Simulation summary

* VCoAs (vanadium cobalt arsenide) (F-43m): r²SCAN volume of the unit cell (12 atoms) 166.9 Å³
* La-Pt-Ga compound La3Pt8Ga3 (Pnnm): r2SCAN+rVV10 cell volume (28 atoms) 532.3 Å³
* Ag-Cu-Ni-Sn compound AgCuNiSn (F-43m): MACE-MPA-0 (machine-learned potential) unit cell volume 250.3 Å³, number of atoms in the cell 16, volume per atom 15.64 Å³
* BaZrP2O8 (P-3m1): GGA-PBEsol volume of the conventional unit cell (12 atoms) 179.7 Å³, volume per atom 14.98 Å³
* PtV2Te6 (platinum vanadium telluride) (C2/m): LDA unit cell volume (18 atoms) 422.6 Å³
* Cd7O3Te4 (R3m): r²SCAN cell volume V (hexagonal axes) 1094 Å³, number of atoms in the cell 42
* Zn5S4Te (I-4): Stillinger-Weber (force field) cell volume 432.3 Å³, number of formula units Z 2
* BeAu4S6 (R-3m): PET-MAD-S 1.6 (machine-learned potential) volume of the unit cell (hexagonal axes, 33 atoms) 777.9 Å³
* Mg4GeSiO8 (P3m1): AM05 cell volume V 153.9 Å³, number of atoms in the cell 14
* KTl2InBr4 (potassium thallium indium bromide) (P2/m): GGA-PBEsol volume of the conventional unit cell 280.0 Å³, number of formula units Z 1
* tetragonal trizinc diphosphide: GGA-PBE unit cell volume (40 atoms) 755.6 Å³, volume per atom 18.89 Å³
* MnP-type NiSi (Pnma): revTPSS cell volume (8 atoms) 93.44 Å³, volume per atom 11.68 Å³